Calculated properties

[r2SCAN meta-GGA] orthorhombic LaAuOS [Cmme]: molar heat capacity at constant volume at 50 K = 32.0 J/(mol K), molar heat capacity at constant volume at 100 K = 56.8 J/(mol K), molar heat capacity at constant volume at 200 K = 81.2 J/(mol K), molar heat capacity at constant volume at 298 K = 90.0 J/(mol K), molar heat capacity at constant volume at 600 K = 97.2 J/(mol K), molar heat capacity at constant volume at 1000 K = 98.8 J/(mol K)